{"formula": "MnHf₄(PO₄)₆", "sg": "R3̄, No. 148", "xc": "r²SCAN+U", "unit-cell volume (hexagonal axes, Z = 3) [Å³]": 1476}
{"formula": "Hf₂Co₂Zn intermetallic", "sg": "Immm, No. 71", "xc": "vdW-DF-cx", "conventional cell volume (10 atoms) [Å³]": 149.8}
{"formula": "ThAl₁₂ intermetallic", "sg": "I4/mmm, No. 139", "xc": "r²SCAN", "unit-cell volume [Å³]": 452.1, "number of formula units Z": 2}
{"formula": "Cu3Se2", "sg": "R32", "xc": "GGA-PBEsol", "conventional cell volume (hexagonal axes) [Å³]": 242.9, "number of formula units Z": 3}
{"formula": "Ti₂V₂CN₃", "sg": "Cmmm, No. 65", "xc": "PET-OMat-S (machine-learned potential)", "cell volume (16 atoms) [Å³]": 149.2}
{"formula": "Cs₂SCl₆", "sg": "Fm3̄m, No. 225", "xc": "r²SCAN+rVV10", "volume of the unit cell (Z = 4) [Å³]": 1037}
{"formula": "Sc₄MgZnO₈ (scandium magnesium zinc oxide)", "sg": "F4̄3m, No. 216", "xc": "MACE-MPA-0 (machine-learned potential)", "cell volume [Å³]": 686.0, "number of formula units Z": 4}
{"formula": "Zr₃FeAl₅ intermetallic", "sg": "P3̄m1, No. 164", "xc": "r²SCAN", "unit cell volume [Å³]": 309.4, "number of formula units Z": 2, "volume per atom [Å³]": 17.19}
{"formula": "CsHf2O3(OH)3", "sg": "R3", "xc": "r²SCAN", "unit cell volume (hexagonal axes, Z = 6) [Å³]": 1034, "volume per atom [Å³]": 14.36}
{"formula": "LiPtSn intermetallic", "sg": "F4̄3m, No. 216", "xc": "r²SCAN", "conventional cell volume (12 atoms) [Å³]": 233.8, "volume per atom [Å³]": 19.48}
{"formula": "ordered SrZr₀.₅Ti₀.₅O₃", "sg": "Pmm2, No. 25", "xc": "SevenNet-l3i5 (machine-learned potential)", "unit cell volume [Å³]": 137.9, "number of atoms in the cell": 10}
{"formula": "lithium aluminum disulfide", "sg": "I4̄2d, No. 122", "xc": "PBE0", "cell volume V (16 atoms) [Å³]": 317.0, "volume per atom [Å³]": 19.81}